Computed values

Task: estimate the DFT-r2SCAN result for Y3Fe2Al4 (P-1).
Answer: theoretical density 4.68 g/cm³